r²SCAN gives Ti4NbAl3 (P4/mmm) a plasma frequency of 2.07 eV, a √⟨v_F²⟩ of 2.51 ×10⁵ m/s, a product of resistivity and mean free path of 29.2 ×10⁻¹⁶ Ω m², a lowest plasma frequency ωp of 1.45 eV, a Drude plasma energy (maximum over directions) of 2.32 eV and a resistivity–mean free path product along the best axis of 23.5 ×10⁻¹⁶ Ω m². r²SCAN predicts that CaAgIn6 (Cmmm) has a plasma frequency of 6.15 eV, a √⟨v_F²⟩ of 9.76 ×10⁵ m/s, a product of resistivity and mean free path of 13.5 ×10⁻¹⁶ Ω m², a lowest plasma frequency ωp of 6.02 eV, a Drude plasma energy (maximum over directions) of 6.25 eV and a resistivity–mean free path product along the best axis of 12.8 ×10⁻¹⁶ Ω m². r²SCAN gives TaNb6Ga (Pm-3) a plasma frequency of 3.03 eV, a √⟨v_F²⟩ of 2.98 ×10⁵ m/s and a product of resistivity and mean free path of 17.0 ×10⁻¹⁶ Ω m². r2SCAN+U+rVV10 predicts that Cl6TlV2 (C2/m, monoclinic) has a plasma frequency of 0.42 eV, a √⟨v_F²⟩ of 0.77 ×10⁵ m/s, a product of resistivity and mean free path of 233 ×10⁻¹⁶ Ω m², a lowest plasma frequency ωp of 0.29 eV, a Drude plasma energy (maximum over directions) of 0.50 eV and a resistivity–mean free path product along the best axis of 167 ×10⁻¹⁶ Ω m². r2SCAN+rVV10 gives SbSn3Te2 (I4mm, tetragonal) a plasma frequency of 4.02 eV, a √⟨v_F²⟩ of 7.55 ×10⁵ m/s, a product of resistivity and mean free path of 25.0 ×10⁻¹⁶ Ω m², a lowest plasma frequency ωp of 3.01 eV, a Drude plasma energy (maximum over directions) of 4.44 eV and a resistivity–mean free path product along the best axis of 21.2 ×10⁻¹⁶ Ω m². r²SCAN predicts that CoPt2S4 (Imma) has a plasma frequency of 2.88 eV, a √⟨v_F²⟩ of 3.45 ×10⁵ m/s, a product of resistivity and mean free path of 21.7 ×10⁻¹⁶ Ω m², a lowest plasma frequency ωp of 2.67 eV, a Drude plasma energy (maximum over directions) of 3.06 eV and a resistivity–mean free path product along the best axis of 19.7 ×10⁻¹⁶ Ω m². r²SCAN predicts that Ag15Mg2Sr2 (R-3m, rhombohedral) has a plasma frequency of 5.78 eV, a √⟨v_F²⟩ of 8.61 ×10⁵ m/s, a product of resistivity and mean free path of 13.2 ×10⁻¹⁶ Ω m², a lowest plasma frequency ωp of 5.57 eV, a Drude plasma energy (maximum over directions) of 6.18 eV and a resistivity–mean free path product along the best axis of 12.1 ×10⁻¹⁶ Ω m². r²SCAN predicts that AlCo4Hf (F-43m, cubic) has a plasma frequency of 3.06 eV, a √⟨v_F²⟩ of 2.07 ×10⁵ m/s, a product of resistivity and mean free path of 12.2 ×10⁻¹⁶ Ω m² and a current spin polarization of 1 %. r²SCAN predicts that Ni9SnZr2 (P4/mmm, tetragonal) has a plasma frequency of 1.92 eV, a √⟨v_F²⟩ of 3.33 ×10⁵ m/s, a product of resistivity and mean free path of 47.3 ×10⁻¹⁶ Ω m², a lowest plasma frequency ωp of 0.87 eV, a Drude plasma energy (maximum over directions) of 2.27 eV and a resistivity–mean free path product along the best axis of 34.1 ×10⁻¹⁶ Ω m². r²SCAN predicts that Ag12Au3Pd (P4/mmm, tetragonal) has a plasma frequency of 6.93 eV, a √⟨v_F²⟩ of 11.2 ×10⁵ m/s, a product of resistivity and mean free path of 12.3 ×10⁻¹⁶ Ω m², a lowest plasma frequency ωp of 6.92 eV, a Drude plasma energy (maximum over directions) of 6.95 eV and a resistivity–mean free path product along the best axis of 12.2 ×10⁻¹⁶ Ω m². r²SCAN predicts that CoPt6Ge (Fmmm) has a plasma frequency of 3.76 eV, a √⟨v_F²⟩ of 3.41 ×10⁵ m/s, a product of resistivity and mean free path of 14.3 ×10⁻¹⁶ Ω m², a lowest plasma frequency ωp of 2.44 eV, a Drude plasma energy (maximum over directions) of 5.08 eV and a resistivity–mean free path product along the best axis of 9.75 ×10⁻¹⁶ Ω m². r²SCAN gives Y3HfRh4 (P4/mmm) a plasma frequency of 4.31 eV, a √⟨v_F²⟩ of 5.23 ×10⁵ m/s, a product of resistivity and mean free path of 15.3 ×10⁻¹⁶ Ω m², a lowest plasma frequency ωp of 3.74 eV, a Drude plasma energy (maximum over directions) of 5.26 eV and a resistivity–mean free path product along the best axis of 11.4 ×10⁻¹⁶ Ω m². r²SCAN predicts that Ag2CaF8Rh (P2/m, monoclinic) has a plasma frequency of 0.71 eV, a √⟨v_F²⟩ of 0.98 ×10⁵ m/s, a product of resistivity and mean free path of 111 ×10⁻¹⁶ Ω m², a lowest plasma frequency ωp of 0.43 eV, a Drude plasma energy (maximum over directions) of 0.97 eV and a resistivity–mean free path product along the best axis of 72.8 ×10⁻¹⁶ Ω m². r²SCAN gives Se3Zr2 (C2/c, monoclinic) a plasma frequency of 3.92 eV, a √⟨v_F²⟩ of 5.53 ×10⁵ m/s, a product of resistivity and mean free path of 18.8 ×10⁻¹⁶ Ω m², a lowest plasma frequency ωp of 2.39 eV, a Drude plasma energy (maximum over directions) of 4.97 eV and a resistivity–mean free path product along the best axis of 12.1 ×10⁻¹⁶ Ω m². r²SCAN gives Chevrel-type CdMo6Se8 a plasma frequency of 1.29 eV, a √⟨v_F²⟩ of 1.48 ×10⁵ m/s, a product of resistivity and mean free path of 47.7 ×10⁻¹⁶ Ω m², a lowest plasma frequency ωp of 1.28 eV, a Drude plasma energy (maximum over directions) of 1.30 eV and a resistivity–mean free path product along the best axis of 43.7 ×10⁻¹⁶ Ω m². r²SCAN gives La2NiY (Pnma, orthorhombic) a plasma frequency of 1.92 eV, a √⟨v_F²⟩ of 1.90 ×10⁵ m/s, a product of resistivity and mean free path of 27.4 ×10⁻¹⁶ Ω m², a lowest plasma frequency ωp of 1.85 eV, a Drude plasma energy (maximum over directions) of 2.02 eV and a resistivity–mean free path product along the best axis of 24.1 ×10⁻¹⁶ Ω m².